{"compound": "LiPb2IO6", "space_group": "C2/m", "method": "r²SCAN shifted to the HSE06 gap", "refractive index n (λ → ∞)": 2.19, "optical dielectric constant": 4.80, "n(589 nm)": 2.25, "birefringence Δn at long wavelengths": 0.011, "optical anisotropy Δn (589 nm)": 0.012, "Abbe number Vd": 26}
{"compound": "CuAu3Zn8", "space_group": "Fmmm", "method": "r²SCAN", "intraband plasma frequency [eV]": 7.36, "√⟨v_F²⟩ [×10⁵ m/s]": 10.4, "product of resistivity and mean free path [×10⁻¹⁶ Ω m²]": 10.1, "min. plasma freq. [eV]": 6.62, "max. plasma freq. [eV]": 7.89, "best-axis ρλ [×10⁻¹⁶ Ω m²]": 9.13}